Task: estimate the r²SCAN result for the (010) facet of strontium tantalum oxide Sr2Ta2O7 (#36) (top layer Sr, then O).
Answer: γ_surf 0.57 J m-2

Task: estimate the LDA result for the (110) intermetallic Pt4AuCu surface (#123) (film thickness 7.8 Å) (remark: doubtful: it includes the strain energy of another functional's geometry).
Answer: γ_surf 2.42 J m-2

Q: What does r²SCAN give for the (100) normal spinel In2MgO4 surface (remark: may be polar)?
A: The γ_surf is 1.66 J m-2.

Task: estimate the LDA result for the (101) intermetallic Ti2Ni surface (#139) (film thickness 14.2 Å) (remark: doubtful: it includes the strain energy of another functional's geometry).
Answer: γ_surf 2.56 J m-2

Q: What does r²SCAN give for the (10-10) surface of TiAl5 (P6322)?
A: The γ_surf is 1.28 J m-2.

Task: estimate the r²SCAN+U result for the (110) facet of strontium iron niobium oxide Sr2FeNbO6 (#225) (top layer a half layer of O, then Sr2FeNbO2).
Answer: γ_surf 1.31 J m-2

Task: estimate the r²SCAN result for the (001) surface of Ba(SCN)2 (C2/c).
Answer: γ_surf 0.20 J m-2

Q: What does r²SCAN give for the (111) surface of Hf3Zn3O (Fd-3m)?
A: The γ_surf is 1.70 J m-2.

Task: estimate the r²SCAN result for the (100) facet of barium zinc oxide Ba2ZnO3 (#15).
Answer: γ_surf 0.72 J m-2

Q: What does r²SCAN give for the (110) facet of sodium copper aluminum oxide Na3CuAl4O8 (#1) (remark: may be polar)?
A: The γ_surf is 1.24 J m-2.

Task: estimate the HSE result for the (100) intermetallic ZrTi4Ir surface (#12) (film thickness 8.1 Å) (remark: doubtful: it includes the strain energy of another functional's geometry).
Answer: γ_surf 2.42 J m-2

Q: What does r²SCAN give for the (001) facet of calcium scandium platinum arsenide Ca2ScPt7As3 (#119)?
A: The γ_surf is 1.07 J m-2.

Q: What does r²SCAN give for the (311) half-Heusler SnPtMn surface (#216)?
A: The γ_surf is 1.29 J m-2.

Q: What does r²SCAN give for the (102) surface of LiBaN (P42/mmc) (remark: perhaps lowered by a distortion)?
A: The γ_surf is 0.55 J m-2.

Q: What does r²SCAN give for the (100) Ti8ON7 surface (#225)?
A: The γ_surf is 1.53 J m-2.

Q: What does r²SCAN give for the (010) intermetallic Th5Ni6 surface (#65) (nonmagnetic calculation)?
A: The γ_surf is 0.96 J m-2.

Task: estimate the r²SCAN result for the (110) intermetallic Sc5Ga3 surface (#12).
Answer: γ_surf 1.45 J m-2

Task: estimate the r²SCAN result for the (10-10) surface of HfNbInC (P-3m1).
Answer: γ_surf 1.86 J m-2

Q: What does PET-OMat-S (machine-learned potential) give for the (100) surface of LaRu2Ge2 (I4/mmm) (4.3 Å film)?
A: The γ_surf is 1.50 J m-2.

Q: What does r²SCAN give for the (100) facet of yttrium copper arsenide YCuAs2 (#139) (film thickness 5.8 Å)?
A: The γ_surf is 1.31 J m-2.

Task: estimate the r²SCAN result for the (001) facet of rhodium gallium arsenide Rh2GaAs (#31).
Answer: γ_surf 1.49 J m-2

Q: What does r²SCAN+rVV10 give for the (100) facet of silver cadmium gallium telluride AgCdGaTe3 (#8) (remark: may be polar)?
A: The γ_surf is 0.43 J m-2.

Task: estimate the r²SCAN result for the (0001) facet of titanium tantalum boride TiTaB4 (#191).
Answer: γ_surf 3.43 J m-2

Q: What does r²SCAN give for the (11-20) facet of gold antimonide Au3Sb2 (#164) (film thickness 9.9 Å) (remark: doubtful: it includes the strain energy of another functional's geometry)?
A: The γ_surf is 0.54 J m-2.

Q: What does GGA-PBEsol give for the (110) facet of holmium antimonide Ho4Sb3 (#139)?
A: The γ_surf is 0.82 J m-2.

Task: estimate the r²SCAN+U result for the (010) surface of NiAl2O4 (Imma).
Answer: γ_surf 1.79 J m-2

Task: estimate the r²SCAN+rVV10 result for the (211) Cu3TaPo4 surface (#215).
Answer: γ_surf 0.58 J m-2

Task: estimate the r²SCAN+SOC result for the (001) facet of hafnium niobium carbide Hf2Nb2C3 (#12) (film thickness 10.7 Å) (remark: doubtful: it includes the strain energy of another functional's geometry).
Answer: γ_surf 2.40 J m-2

Q: What does HSE give for the (100) facet of silver arsenide AgAs2 (#14) (film thickness 11.7 Å) (remark: doubtful: it includes the strain energy of another functional's geometry)?
A: The γ_surf is 0.19 J m-2.

Q: What does r²SCAN give for the (211) facet of calcium rhodium germanide Ca3Rh4Ge13 (#223)?
A: The γ_surf is 1.00 J m-2.

Task: estimate the r²SCAN result for the (010) Ca2Se3O8 surface (#2) (top layer O, then O, Se and Se).
Answer: γ_surf 0.12 J m-2

Task: estimate the r²SCAN result for the (116) intermetallic La2PdGa10 surface (#139) (top layer Ga, then 3 Ga).
Answer: γ_surf 0.90 J m-2